First-principles data

| compound | method | remark | result |
|---|---|---|---|
| amorphous HfO$_2$–largely disordered CaCu interface, with 2 O/nm² at the interface | r2SCAN with HSE06 band edges | a learned potential made the glass; doubtful | φ$_{Bp}$ 4.611 eV |
| amorphous ZrO$_2$–crystalline MoTaC$_2$ interface, with 7 O/nm² at the interface | r2SCAN with HSE06 band edges | a learned potential made the glass; doubtful | φ$_{Bp}$ 3.742 eV |
| amorphous ZrO$_2$–Co$_3$Bi interface | r2SCAN with HSE06 band edges | a learned potential made the glass; doubtful | φ$_{Bp}$ 3.546 eV |
| Sc3Pt on amorphous HfO2 | r2SCAN with HSE06 band edges | a learned potential made the glass; doubtful | φ$_{Bp}$ 4.54 eV |
| amorphous AlNdO3 on GaN | r2SCAN with hybrid band edges | a learned potential made the glass; 4f levels left out | valence band offset (hole barrier) 0.85 eV |
| amorphous ZrO$_2$–crystalline Zr$_3$HfC$_4$ interface, with 2 O/nm² at the interface | r2SCAN with HSE06 band edges | a learned potential made the glass; doubtful | φ$_{Bp}$ 4.289 eV |
| amorphous Al$_2$O$_3$–Hf interface | r2SCAN with HSE06 band edges | a learned potential made the glass; doubtful | φ$_{Bp}$ 4.83 eV |
| pyrite CuS$_2$(100)/tetragonal Pb$_2$ZrTiO$_6$(110) [perovskite (100)] interface | r2SCAN+rVV10 with HSE06 band edges | this method failed a lab check: a barrier's change between two metals on one substrate | φ$_{Bp}$ 0.35 eV |
| amorphous Al$_2$O$_3$–largely disordered BeHf interface | r2SCAN with HSE06 band edges | a learned potential made the glass; doubtful | φ$_{Bp}$ 4.851 eV |
| crystalline RuV on amorphous ZrO2 with 4.5 O/nm² between them | r2SCAN with HSE06 band edges | a learned potential made the glass; doubtful | φ$_{Bp}$ 3.545 eV |
| amorphous Al0.5Sn0.5O1.5N0.17 on GaN | r2SCAN with hybrid band edges | a learned potential made the glass | valence band offset (hole barrier) 0.552 eV |